Simulation summary

Calculations on InGaN2 (R3m) (+1.5% uniaxial strain along [0001]) with MACE-MPA-0 (machine-learned potential) yield an energy relative to the unstrained cell of 2.280 meV/atom and a uniaxial stress, positive in tension of 3.597 GPa.